Computed values

Sc2TeS2 (space group Fddd) by r2SCAN, harmonic, at constant volume => molar heat capacity at constant volume at 298 K (harmonic, r²SCAN) 115.5 J/(mol K)
Y3Co8Ni (space group R-3m) by r2SCAN => convex hull distance ΔE_hull 51 meV per atom, crystal binding energy relative to isolated atoms 4.67 eV/atom, DOS(E_F) 0.83 per eV per atom, Sommerfeld parameter γ from the bare DOS at E_F 23.4 mJ/(mol K²), density 7.50 g cm⁻³
NiZn2O4 (space group Imma) by PBEsol+DMFT => electronic heat capacity coefficient 15.064 mJ/(mol K²)
Ca3Ir2Sn4 (space group C2/m) by r2SCAN => convex hull distance ΔE_hull 75 meV per atom, crystal binding energy relative to isolated atoms 4.31 eV/atom, DOS(E_F) 0.40 per eV per atom, Sommerfeld parameter γ from the bare DOS at E_F 8.46 mJ/(mol K²), density 7.23 g cm⁻³, heat of formation with spin-orbit effects included -0.579 eV/atom
Rh2MoIn (space group P4/mmm) by r2SCAN => convex hull distance ΔE_hull 57 meV per atom, crystal binding energy relative to isolated atoms 5.02 eV/atom, DOS(E_F) 0.52 per eV per atom, Sommerfeld parameter γ from the bare DOS at E_F 4.88 mJ/(mol K²), density 11.18 g cm⁻³
Sr3Rh7Cu2 (space group R-3m), at 5 GPa by PBEsol+DMFT => electronic heat capacity coefficient 34.21 mJ/(mol K²)
glassy silicon calcium oxynitride (Si0.95Ca0.05O0.743N0.805) by r2SCAN+rVV10 (remark: a learned potential made the glass) => vibrational entropy S_vib at 300 K 1.40 k_B per atom, E_ZPE 107 meV per atom
CuCo4InSe8 (space group F-43m) by r2SCAN => vibrational contribution to the entropy at 50 K 34 J/(mol K), vibrational contribution to the entropy at 100 K 127 J/(mol K), vibrational contribution to the entropy at 200 K 304 J/(mol K), vibrational contribution to the entropy at 298 K 427 J/(mol K), vibrational contribution to the entropy at 600 K 662 J/(mol K), vibrational contribution to the entropy at 1000 K 837 J/(mol K)
Ti2O3 (space group R-3c) by a learned potential, quasi-harmonic to first order, at constant pressure, without any electrons' part, on a structure that the potential relaxed and DFT didn't => molar heat capacity C_p at 300 K using a machine-learning force field 93.5 J/(mol K) [experiment: heat capacity 95.8 J/(mol K) (298.15 K)]
YRh2Ge2 (space group I4/mmm) by r2SCAN => heat capacity at constant volume (50 K) 33.5 J/(mol K), heat capacity at constant volume (100 K) 78.0 J/(mol K), heat capacity at constant volume (200 K) 109.0 J/(mol K), heat capacity at constant volume (298 K) 117.0 J/(mol K), heat capacity at constant volume (600 K) 123.0 J/(mol K), heat capacity at constant volume (1000 K) 124.0 J/(mol K)
ScPdPt (space group Cmcm) by r2SCAN => convex hull distance ΔE_hull 39 meV per atom, crystal binding energy relative to isolated atoms 5.65 eV/atom, DOS(E_F) 0.38 per eV per atom, Sommerfeld parameter γ from the bare DOS at E_F 2.67 mJ/(mol K²), density 11.26 g cm⁻³, heat of formation with spin-orbit effects included -1.019 eV/atom
La2MnPt3As4 (space group P-4m2) by r2SCAN => convex hull distance ΔE_hull 128 meV per atom, crystal binding energy relative to isolated atoms 4.97 eV/atom, DOS(E_F) 0.34 per eV per atom, Sommerfeld parameter γ from the bare DOS at E_F 8.1 mJ/(mol K²), density 10.18 g cm⁻³, heat of formation with spin-orbit effects included -0.996 eV/atom